1. TiTa2Ir (P42/mmc): r2SCAN magnitude of the Ti spin magnetic moment with spin-orbit coupling 0.35 μB
2. KNaUBr$_{6}$ (P$\bar{3}$1c, #163): r2SCAN+U magnitude of the U spin magnetic moment with spin-orbit coupling 1.85 μB, net spin moment with SOC 1.90 μB per formula unit
3. TaCoAu (Cmcm): r2SCAN magnitude of the Co spin magnetic moment with spin-orbit coupling 1.16 μB
4. ScHfInGa (P4mm, #99): r2SCAN magnitude of the Sc spin magnetic moment with spin-orbit coupling 0.36 μB, net spin moment with SOC 0.60 μB per formula unit